Calculated properties

1. Th3C2S2 (R-3m): r²SCAN+rVV10 net moment per formula unit 0.00 μB
2. Be₂NaK₃F₈ (P3̄m1): r²SCAN+rVV10 net moment per formula unit 0.00 μB
3. Ta₂Hf (I4/mmm): DFT (r2SCAN) net moment per formula unit 0.00 μB
4. ZnV₅B₄ (P4/m): DFT-PBE net moment per formula unit 0.00 μB
5. AuPd (I4₁/amd): DFT (r2SCAN) net moment per formula unit 0.00 μB
6. CN (Pnnm): DFT (r2SCAN) net moment per formula unit 0.00 μB
7. chromium monotelluride (I4̄m2): optB86b-vdW (remark: not the ground state) net moment per formula unit 0.00 μB
8. In₂GeTe₄ (P3̄): r²SCAN+rVV10 net moment per formula unit 0.00 μB